Na12Zn4As3 (R3m); DFT-PBE; conventional cell volume (hexagonal axes, Z = 3): 1367 Å³
ZrTi3N4 (Pm-3m); GFN1-xTB (tight binding); unit cell volume: 75.27 Å³; number of formula units Z: 1; volume per atom: 9.409 Å³
CO2 (R-3m); HSE06+D3 (remark: doubtful: two programs disagree under rVV10); unit-cell volume (hexagonal axes): 138.9 Å³; number of atoms in the cell: 9
IrCo6Ni5 (Cmmm); DFT-r2SCAN; unit cell volume (Z = 2): 265.0 Å³
CuTiTaO5 (P21/c); DFT-r2SCAN; volume of the unit cell (32 atoms): 439.7 Å³; volume per atom: 13.74 Å³
CsTi28B32O8N8 (P-6m2); r2SCAN+rVV10; volume of the unit cell: 777.7 Å³; number of formula units Z: 1; volume per atom: 10.10 Å³
Fe2SbTe3 (Pm); DFT-r2SCAN; volume of the conventional unit cell: 128.3 Å³; number of atoms in the cell: 6; volume per atom: 21.38 Å³
BaAuIn2 (Cmcm); DFT-PBE; volume of the unit cell (Z = 4): 469.6 Å³
K5ClI4 (Immm); DFT-HSE06; volume of the conventional unit cell: 856.5 Å³; number of atoms in the cell: 20; volume per atom: 42.82 Å³
CuZn2GaS4 (I-42m); DFT (LDA); volume of the conventional unit cell: 292.5 Å³; number of formula units Z: 2
MgSc3Ru2 (P4/mmm); DFT-r2SCAN; unit-cell volume: 113.5 Å³; number of atoms in the cell: 6; volume per atom: 18.91 Å³
MgCoCuO3 (Pmn21); PET-OMat-S (machine-learned potential); cell volume V (12 atoms): 121.1 Å³
CoMnO3(OH) (P21); DFT-r2SCAN; unit cell volume: 109.3 Å³; number of atoms in the cell: 14
Ba16CuAl6NbSb8S40 (Cm); HSEsol; cell volume: 3786 Å³; number of atoms in the cell: 144
MoPt2 (Immm); MEAM (force field); unit cell volume (Z = 2): 89.28 Å³; volume per atom: 14.88 Å³
In3B3N4Sb2 (Amm2); r2SCAN+D3(BJ); unit cell volume (24 atoms): 443.5 Å³